{"compound": "La3InS6", "space_group": "Cmc21", "method": "r2SCAN+rVV10", "remark": "without LO-TO splitting", "ω_max(Γ) [cm⁻¹]": 336}
{"compound": "zircon-type DyAsO4", "method": "r²SCAN", "electronic dielectric constant": 3.36, "ionic contribution to the dielectric constant": 5.83, "optical refractive index": 1.83, "Δn": 0.115, "sub-bandgap reflectance": 0.086, "electronic polarizability [Å³ per formula unit]": 8.23}
{"compound": "AuAg5F6", "space_group": "C2/m, no. 12", "method": "r2SCAN shifted to the HSE06 gap", "calculated blueshift of the absorption onset from the bandgap [eV]": 0.53, "energy at which direct absorption first reaches 10 per micrometre [eV]": 2.90, "direct-transition absorption coefficient α(589 nm) [per μm]": 0.00, "photovoltaic efficiency limit of a 0.5 μm film from direct optical transitions [%]": 12.2}
{"compound": "Ru2K3Br9", "space_group": "P63/m, no. 176", "method": "r2SCAN+rVV10", "average volume per atom [Å³ per atom]": 28.7}
{"compound": "Bi5Sr8Cl", "space_group": "I-4, no. 82", "method": "r2SCAN+rVV10 shifted to the HSE06 gap", "calculated blueshift of the absorption onset from the bandgap [eV]": 0.27, "energy at which direct absorption first reaches 10 per micrometre [eV]": 1.90, "direct-transition absorption coefficient α(589 nm) [per μm]": 20, "photovoltaic efficiency limit of a 0.5 μm film from direct optical transitions [%]": 24.5}
{"compound": "IrPdPt", "space_group": "P3m1", "method": "r²SCAN", "bulk modulus B_0 [GPa]": 275}
{"compound": "SnHf3O8", "space_group": "P1, no. 1", "method": "r²SCAN", "ρ [g/cc]": 9.29, "formation energy with respect to competing phases [meV per atom]": 34, "cohesive energy per atom [eV atom⁻¹]": 7.04}
{"compound": "NiGe/AlSb(001) interface", "method": "r²SCAN", "areal energy density of the interface [J m-2]": 0.83}
{"compound": "GdSH", "space_group": "P63/mmc, no. 194", "method": "r²SCAN", "Debye temperature derived from elastic moduli [K]": 424.4}
{"compound": "In2Ge3Sb2", "space_group": "Imm2", "method": "r2SCAN+rVV10", "magnetic moment [Bohr magnetons per atom]": 0.00}
{"compound": "ordered Cd0.25Zn0.75Se", "space_group": "Amm2, no. 38", "method": "r2SCAN+rVV10", "ΔE_f [eV atom⁻¹]": -0.78}
{"compound": "GaSc3O", "space_group": "Cmcm, no. 63", "system": "(1 1 0) surface, 12.7 Å film", "method": "HISS", "workfunction [eV]": 3.10}
{"compound": "In0.1875Ga0.8125As0.6875P0.3125/InGaP (In fraction 0.375) heterojunction on In0.375Ga0.625P(001)", "method": "HSE06+SOC", "electron barrier from In0.1875Ga0.8125As0.6875P0.3125 into In0.375Ga0.625P [eV]": 0.226, "hole barrier from In0.1875Ga0.8125As0.6875P0.3125 into In0.375Ga0.625P [eV]": 0.413, "calculated band gap E_g of In0.1875Ga0.8125As0.6875P0.3125 [eV]": 1.418, "calculated band gap E_g of In0.375Ga0.625P [eV]": 2.057}
{"compound": "Re2Yb3O10", "space_group": "C2/m, no. 12", "method": "HSE", "magnitude of the largest Yb magnetic moment within atomic spheres [μB]": 0.97, "magnitude of the largest Re magnetic moment within atomic spheres [μB]": 0.17}
{"compound": "UNaRb2Br6", "space_group": "P21/c, no. 14", "method": "HSE", "magnitude of the largest U magnetic moment within atomic spheres [μB]": 2.78}
{"compound": "Co7Y2", "space_group": "R-3m, no. 166", "method": "r²SCAN", "ρ [g/cc]": 7.57}
{"compound": "Sn2ZnIrSr", "space_group": "P4/nmm, no. 129", "system": "Ir-193 Mossbauer data", "method": "r²SCAN", "δ(Ir) relative to metallic Ir [mm/s]": 0.21}
{"compound": "Fe5Rh4Ir", "space_group": "P4/mmm", "method": "r²SCAN", "DOS at the Fermi level [per eV per atom]": 0.84}
{"compound": "YLaTe3", "space_group": "Pnma, no. 62", "method": "r2SCAN+rVV10", "single-crystal elastic constant C11 [GPa]": 76.2, "single-crystal elastic constant C12 [GPa]": 42.2, "single-crystal elastic constant C13 [GPa]": 42.5, "single-crystal elastic constant C22 [GPa]": 94.5, "single-crystal elastic constant C23 [GPa]": 40.7, "single-crystal elastic constant C33 [GPa]": 73.5}
{"compound": "Ga4Pt2La3", "space_group": "C2/m, no. 12", "method": "r²SCAN", "abs. cross section per particle volume (small sphere in water, 400–700 nm) [μm²/μm³]": 20, "abs. cross section per particle volume (small sphere in water, 700–1350 nm) [μm²/μm³]": 5.4}
{"compound": "Pt2CuIn", "space_group": "P4/mmm", "method": "r²SCAN", "unscreened plasma frequency [eV]": 5.2, "rms Fermi velocity √⟨v_F²⟩ [×10⁶ m/s]": 0.79, "spin-summed density of states at the Fermi energy [per eV per atom]": 0.25, "λ": 0.16, "transport electron-phonon coupling constant": 0.17, "phonon energy at which the cumulative transport electron-phonon coupling reaches half its total [meV]": 11}
{"compound": "Pt4NiY2Si3", "space_group": "P-4m2, no. 115", "method": "r²SCAN", "ΔE_f [eV atom⁻¹]": -1.06}
{"compound": "cristobalite-type GeO2", "space_group": "P41212, no. 92", "system": "silicon dopant on a germanium site (Si_Ge), in the growth that favours it most", "method": "r2SCAN with HSE06 band edges", "E_form (E_F at midgap) [eV]": 0.01}
{"compound": "ordered In0.875Al0.125Sb", "space_group": "F-43m, no. 216", "system": "phosphorus interstitial (P_i)", "method": "a hydrogen-like model (on r2SCAN+rVV10's band mass)", "remark": "a hydrogen-like estimate", "acceptor ionization energy [eV]": 0.03, "depth of the deepest CTL from the closest band edge [eV]": 0.03}